r2SCAN meta-GGA predicts that the (100) facet of Co21Ga2B6 (#225) has a specific surface energy of 2.38 J/m2.
r2SCAN meta-GGA predicts that Y2MgAl3 (#194) has an absorptive part of the interband relative permittivity at 0.5 eV of 48, an absorptive part of the interband relative permittivity at 0.75 eV of 42, an absorptive part of the interband relative permittivity at 1 eV of 28, an absorptive part of the interband relative permittivity at 1.25 eV of 22, an absorptive part of the interband relative permittivity at 1.5 eV of 24 and an absorptive part of the interband relative permittivity at 2 eV of 24.
r2SCAN + SOC predicts that holes in SrCaMgP2 (#36) has a Seebeck coefficient S at T = 300 K and doping concentration 1e+18 cm⁻³ of 452 uV/K, a Seebeck coefficient S at T = 300 K and doping concentration 1e+19 cm⁻³ of 258 uV/K, a Seebeck coefficient S at T = 300 K and doping concentration 1e+20 cm⁻³ of 99 uV/K and a Seebeck coefficient S at T = 300 K and doping concentration 1e+21 cm⁻³ of 44 uV/K.
r2SCAN meta-GGA predicts that Dy6Ni2Sn (#71) (remark: metallic, and in good metals electrons carry most of the heat) has a Pugh's ductility index (B/G) of 2.43, a longitudinal sound velocity vL of 3.25 km s⁻¹, a S-wave velocity VS of 1.67 km s⁻¹, an average speed of sound of 1.87 km s⁻¹, a Debye temperature of 190 K and a minimum lattice thermal conductivity of 0.43 W/m-K.
r2SCAN+rVV10 predicts that CsBa2Br5 (#14) has a CBM effective mass of 0.75 mₑ.
r2SCAN and r2SCAN+rVV10 gives K2PdAs2 (#63) a wavenumber of the highest-lying longitudinal polar phonon of 291 cm-1.
r2SCAN meta-GGA predicts that PtZn5 (#189) has an orbital-resolved DOS at EF for Pt 5d (eV⁻¹ per Pt atom) of 0.17 and an orbital-resolved DOS at EF for Zn 3d (eV⁻¹ per Zn atom) of 0.007.
r2SCAN+rVV10 predicts that Tl2ErYSe4 (#10) has a hole effective mass perpendicular to the ab plane of 0.16 mₑ, an effective mass of holes in the a direction of 0.45 mₑ and a mh* along b of 0.46 mₑ.
r2SCAN meta-GGA predicts that Co2TiGa (#123) has an unscreened Drude plasma frequency ħω_p of 3.55 eV, a lowest plasmon excitation energy of 16.76 eV, an opaque-surface solar absorptance α_sol of 49 %, a visible light transmittance of a 10 nm film of 14 %, a hyperbolic bandwidth of 0.00 eV and an average interband ε₂ between 800 and 2500 nm of 14.
r2SCAN+rVV10 with HSE06 band edges gives Pm-3m YPd3(111) on R-3m Ba3P2O8(0001) (remark: this method failed a lab check: a barrier's change between two metals on one substrate) an electron barrier height of 3.07 eV and a hole barrier height of 3.99 eV.
r2SCAN+U+rVV10 predicts that Rb2NiMnCl6 (#166) has a conduction-band density-of-states effective mass of 3.1 mₑ, a conduction-band effective DOS at 300 K of 1.3e+20 cm⁻³, an E(next same-spin CB) − E(lowest CB) of 0.26 eV, an energy of the opposite-spin conduction band minimum above the CBM of 2.05 eV, an effective mass of a hole (m*h) of 2.9 mₑ and a mh* (DOS) of 5.0 mₑ.
r2SCAN meta-GGA gives BaMnGe2S6 (C2/c) a modulus of the manganese nuclear quadrupole coupling e²Qq/h of 19.6 MHz, a position of the highest-frequency peak in the manganese NQR spectrum of 5.77 MHz, a germanium electric field gradient (Vzz) of -8.87 ×10²¹ V/m², an asymmetry parameter of the electric field gradient at Ge of 0.69, a modulus of the germanium nuclear quadrupole coupling e²Qq/h of 42.0 MHz and a position of the highest-frequency peak in the germanium NQR spectrum of 6.73 MHz.
r2SCAN+U predicts that BaMoO3 (#123) has a Mo–O nearest-neighbor distance of 1.98 Å and a Ba–O nearest-neighbor distance of 2.86 Å.
r2SCAN meta-GGA gives Zr8Rh4Cu4InSn7 (#3) a ΔEf of -0.67 eV atom⁻¹.
r2SCAN with hybrid band edges predicts that amorphous Al0.9Ti0.1O1.55 on GaN (remark: a learned potential made the glass) has a band offset VBM(GaN) − VBM(Al0.9Ti0.1O1.55) of 1.33 eV.
r2SCAN meta-GGA gives MgPd4Sn5 (#12) a hyperbolic bandwidth of 0.00 eV and an average interband ε₂ between 800 and 2500 nm of 46.